tetragonal Ca2Au3Ga4Bi (space group P-4m2)
functional: r²SCAN
unscreened plasma energy of the conduction electrons: 4.56 eV
smallest principal Drude plasma energy ħω_p: 3.37 eV
lowest plasmon excitation energy: 12.43 eV
LSPR quality factor −ε′/ε″ (λ = 633 nm): 0.42
solar absorptance at zero transmittance: 35 %
VLT (10 nm film): 25 %